First-principles data

RPBE gives the (1 1 1) face of NiB (nickel monoboride) (Cmcm) a ΔE_H (RPBE) of -0.26 eV, an adsorption energy of CO calculated with the RPBE functional of -1.01 eV and an E_ads(H) − E_ads(CO) (RPBE) of 0.76 eV.

RPBE predicts that the (1 1 1) face of CoNiZnGa5 (Pmn21) (remark: relaxed again to a volume 9% larger than its try's) has a ΔE_H (RPBE) of -0.24 eV.